{"formula": "TiIrCuGa", "sg": "F-43m", "xc": "DFT-r2SCAN", "3d-projected electron count per Ti site in the occupied bands": 2.9, "centre of gravity of the occupied Ti 3d states with respect to the Fermi energy [eV]": -2.45, "5d-projected electron count per Ir site in the occupied bands": 8.1, "centre of gravity of the occupied Ir 5d states with respect to the Fermi energy [eV]": -3.25, "3d-projected electron count per Cu site in the occupied bands": 9.7, "centre of gravity of the occupied Cu 3d states with respect to the Fermi energy [eV]": -3.46}
{"formula": "quartz (O₂Si)", "sg": "P3₂21", "case": "hydrogen-nitrogen pair (Hᵢ–N(O))", "xc": "DFT-HSE06", "remark": "N_O–H_i(-2) is lower with its parts further apart; shallow levels aren't counted", "min. stable charge state [e]": -2}
{"formula": "HfRh₃Y₂", "sg": "P3̄m1", "xc": "DFT-r2SCAN", "density of states at the Fermi level [per eV per atom]": 0.59}
{"formula": "Ba₃MgN₆Re₂", "sg": "P3̄m1", "xc": "DFT-HSE06", "computed band gap [eV]": 2.07}
{"formula": "GeLa₂Pt₃", "sg": "Pmm2", "xc": "r2SCAN+rVV10", "remark": "with spin-orbit coupling", "formation energy with respect to competing phases [meV/atom]": 56}
{"formula": "Pd₂Ta", "sg": "Immm", "xc": "DFT-r2SCAN", "bare conduction-electron plasma energy Ep [eV]": 5.55, "lowest of the three principal unscreened plasma energies [eV]": 3.81, "energy of the lowest plasmon mode [eV]": 10.47, "αs (opaque sample) [%]": 44, "visible light transmittance of a 10 nm film [%]": 22, "width of the hyperbolic frequency range [eV]": 0.00}
{"formula": "S₃Sc₆Se₂", "sg": "C2/m", "xc": "DFT-r2SCAN", "3d-projected electron count per Sc site in the occupied bands": 2.0, "centre of gravity of the occupied Sc 3d states with respect to the Fermi energy [eV]": -2.99, "4p-projected electron count per Se site in the occupied bands": 4.7, "centre of gravity of the occupied Se 4p states with respect to the Fermi energy [eV]": -5.11, "3p-projected electron count per S site in the occupied bands": 4.7, "centre of gravity of the occupied S 3p states with respect to the Fermi energy [eV]": -5.82}
{"formula": "Ba3YSb2O9", "sg": "P-3m1", "xc": "DFT-r2SCAN", "EFG tensor eigenvalue Vzz for Y [×10²¹ V/m²]": -1.29, "electric field gradient asymmetry η at the yttrium nucleus": 0.00, "EFG tensor eigenvalue Vzz for Sb [×10²¹ V/m²]": -5.56, "electric field gradient asymmetry η at the antimony nucleus": 0.00, "abs(CQ) for Sb [MHz]": 73.0, "highest Sb NQR frequency [MHz]": 21.9}
{"formula": "ErInRh", "sg": "P6̄2m", "xc": "DFT-r2SCAN", "remark": "metallic, and in good metals electrons carry most of the heat", "bulk/shear modulus ratio": 3.54, "longitudinal wave velocity [km/s]": 3.84, "transverse wave speed cT [km/s]": 1.74, "Debye velocity [km/s]": 1.96, "ΘD [K]": 213, "κph,min [W/(m K)]": 0.54}
{"formula": "AlCZr₃", "sg": "Cmcm", "case": "(011)-oriented surface, terminated by Zr over Zr, Zr and Al₂C₂", "xc": "DFT-r2SCAN", "WF [eV]": 3.58}
{"formula": "Br₂Cl₄K₂Mn", "sg": "I4/mmm", "case": "+2.4% equibiaxial strain in (001)", "xc": "MACE-MPA-0 (machine-learned potential)", "softest optical mode frequency at q = 0 (negative if unstable) [cm-1]": -29.34}
{"formula": "O₁₀P₂TaV", "sg": "P4mm", "case": "at 6 GPa", "xc": "DD-RSH-CAM", "lowest photon energy hν with α ≥ 10 μm⁻¹ [eV]": 4.867, "reflectivity at 589 nm [%]": 10.28, "refractive index at 589 nm": 1.944, "extinction coefficient at 589 nm": 0.000, "refractive index at 193 nm": 2.195, "extinction coefficient at 193 nm": 0.838}
{"formula": "CuMgO₂", "sg": "I4₁/amd", "xc": "DFT-r2SCAN", "B0 [GPa]": 155}
{"formula": "Mn₇Sn", "sg": "Fm3̄m", "xc": "DFT-r2SCAN", "magnetic moment [Bohr magnetons per atom]": 3.37}
{"formula": "Co₇Sn", "sg": "Fm3̄m", "case": "+0.8% uniaxial strain parallel to [110]", "xc": "LAK", "remark": "doubtful", "strain energy [meV/atom]": 0.126, "uniaxial normal stress (compression negative) [GPa]": 0.703}
{"formula": "Sc₂Si₅W₄", "sg": "Ibam", "xc": "DFT-r2SCAN", "density of states at the Fermi level [per eV per atom]": 0.43}
{"formula": "C₂₄H₄₀O₂", "sg": "P1̄", "xc": "r2SCAN+rVV10", "average C Bader charge [e]": 0.08, "average H Bader charge [e]": 0.01, "average O Bader charge [e]": -1.14}
{"formula": "InP", "case": "hydrogen-sulfur pair (Hᵢ–S(P))", "xc": "DFT-HSE06", "binding energy of the complex for EF at the VBM (isolated defects minus complex) [eV]": -0.41, "binding energy of the complex for EF at midgap (isolated defects minus complex) [eV]": -0.41, "binding energy of the complex for EF at the CBM (isolated defects minus complex) [eV]": 0.58, "binding energy of the complex for neutral pair from neutral constituents (isolated defects minus complex) [eV]": 0.63}
{"formula": "Fe2Pt3Ni", "sg": "C2/m", "xc": "DFT-PBEsol", "softest optical mode frequency at q = 0 (negative if unstable) [cm-1]": 90.51}
{"formula": "AlAs₄Ga₆Sb₃", "sg": "Imm2", "xc": "PET-MAD-S 1.6 (machine-learned potential)", "B0 [GPa]": 59}
{"formula": "BiMg₂", "sg": "P4/nmm", "xc": "r2SCAN+rVV10", "density of states at the Fermi level [per eV per atom]": 0.41}
{"formula": "AgBa₂Bi₄Pt₃", "sg": "P4̄m2", "xc": "r2SCAN+rVV10", "EFG tensor eigenvalue Vzz for Ba [×10²¹ V/m²]": -2.05, "electric field gradient asymmetry η at the barium nucleus": 0.49, "abs(CQ) for Ba [MHz]": 11.7, "highest Ba NQR frequency [MHz]": 6.09, "EFG tensor eigenvalue Vzz for Ag [×10²¹ V/m²]": -1.01, "electric field gradient asymmetry η at the silver nucleus": 0.00}
{"formula": "Bi4GeSe4", "sg": "P-3m1", "xc": "r2SCAN+rVV10", "B0 [GPa]": 38}
{"formula": "Zr2SiN4", "sg": "Fd-3m", "xc": "DFT-r2SCAN", "computed band gap [eV]": 0.00}
{"formula": "BiNbO₄", "sg": "Cc", "xc": "r2SCANh", "formation energy [eV atom⁻¹]": -2.27}
{"formula": "AgBiS₂", "sg": "R3̄m", "xc": "r2SCAN+SOC", "remark": "The undoped crystal's own electrons and holes change the coefficient by 10 μV/K or more up to 10¹⁹ per cm³ at 600 K and up to 10²⁰ at 900 K, and the second set's often at heavier doping and lower temperature too. Those values hang on the gap, and on giving electrons and holes the same relaxation time. r2SCAN usually makes a gap too narrow. HSE06 gives these bands a gap of 0.67 eV", "300 K intrinsic carrier concentration [cm^-3]": 1.4e+16, "600 K intrinsic carrier concentration [cm^-3]": 2e+18, "900 K intrinsic carrier concentration [cm^-3]": 1.5e+19}
{"formula": "monoclinic O₂Zr", "case": "titanium-strontium pair (Ti(Zr)–Sr(Zr))", "xc": "PBE0", "triple acceptor level (3−/2−) above Ev [eV]": 4.73}
{"formula": "CuNaS₂", "sg": "Pnnm", "xc": "DFT-r2SCAN", "average Na Bader charge [e]": 0.86, "average Cu Bader charge [e]": 0.68, "average S Bader charge [e]": -0.77}
{"formula": "In₂Se", "sg": "Pn3̄m", "xc": "SOGGA11", "G_VRH [GPa]": 2.38, "isotropic Young's modulus in the Voigt–Reuss–Hill (VRH) scheme [GPa]": 6.66, "c11 [GPa]": 11.77, "c12 [GPa]": 10.15, "c44 [GPa]": 4.73}
{"formula": "NaZn13-type Co₁₃La", "xc": "DFT-r2SCAN", "EFG tensor eigenvalue Vzz for La [×10²¹ V/m²]": 0.00}
{"formula": "Ca2LaSbO6", "sg": "Pc", "xc": "DFT-r2SCAN", "E above hull [meV/atom]": 0.0, "E_coh per atom [eV atom⁻¹]": 5.69, "density [g/cm^3]": 5.31, "formation energy with SOC [eV atom⁻¹]": -2.915}
{"formula": "Co3Pt2Ni4", "sg": "C2/m", "case": "(110) surface, 9.7 Å film", "xc": "DFT-PBEsol", "DOS within ~0.2 eV of EF [states/eV per atom]": 1.312, "DOS spin polarization near EF [%]": -72.57, "max. atomic spin moment ms [μ_B]": 2.005}